Calculated properties

Compound; Space group; Method; Result
tetragonal Ta2Ge; I4/mmm, #139; BEEF-vdW; unit cell volume (Z = 2) 103.8 Å³
rhombohedral CsNiCl3; R-3m, #166; MACE-MPA-0 (machine-learned potential); conventional cell volume (hexagonal axes, Z = 9) 1206 Å³
rhombohedral MnVSe2; R3m, #160; DFT (r2SCAN); cell volume (hexagonal axes, 12 atoms) 257.0 Å³
trigonal PtAuSb2; P-3m1, #164; PET-OMat-S (machine-learned potential); "conventional cell volume 92.19 Å³; number of atoms in the cell 4"
Cr2C; Fddd; DFT (r2SCAN); "cell volume 422.3 Å³; number of formula units Z 16; volume per atom 8.799 Å³"
Sr3RhFeO6; R-3c; PBE+U; "cell volume V (hexagonal axes, Z = 6) 902.2 Å³; volume per atom 13.67 Å³"
tetragonal TiNb4; I4/m, #87; DFT (r2SCAN); "unit cell volume 178.0 Å³; number of atoms in the cell 10; volume per atom 17.80 Å³"
tetragonal MgLi2SnSe4; I-4, #82; PET-OMAD-S (machine-learned potential); cell volume V (16 atoms) 406.1 Å³
ZrTiCr2Ge2; I4mm; DFT (r2SCAN); "cell volume 196.3 Å³; number of formula units Z 2"
hexagonal YbRe3O12; P6_3/m, #176; DFT (r2SCAN); "volume of the conventional unit cell 522.6 Å³; number of atoms in the cell 32"
xenotime-type ScPO4; -; DFT-PBEsol; "conventional cell volume 250.8 Å³; number of atoms in the cell 24"
trigonal ordered Si0.5Sn0.5; P3m1, #156; DFT-PBE; unit cell volume (6 atoms) 167.2 Å³
Ba3B2Te6; R-3c; hybrid DFT (HSE06); unit-cell volume (hexagonal axes, Z = 6) 2478 Å³
AgNaS; Cmcm; AM05; "volume of the conventional unit cell 252.2 Å³; number of atoms in the cell 12"
orthorhombic W3MnB4; Pmm2, #25; DFT (r2SCAN); "unit cell volume 79.60 Å³; number of atoms in the cell 8"
Ge10SnSi3C2; Cm; DFT-PBEsol; "unit cell volume 631.7 Å³; number of formula units Z 2; volume per atom 19.74 Å³"